Simulation summary

Formula; Symmetry; System; Theory; Remark; Result
WTe1.933S0.067; P63/mmc; random alloy; r2SCAN+rVV10; -; V/N 26 Å³ per atom
SrNiS3; P6_3/mmc; -; LDA; doubtful: it includes the strain energy of another functional's geometry; ΔEf -1.0 eV atom⁻¹
LiBiF6; R-3; (0001) surface, ending in half a plane of Li over 3 F; r2SCAN; -; "filled surface-state position with respect to the VB maximum 0.34 eV; isotropic surface stress f (tensile positive) -0.2 N/m"
PbCrO(BO3); Pnma; (1 0 1) face, B-terminated, with Pb beneath, from the bulk band edges; HSE06; -; surface ionization potential (IP) 5.8 eV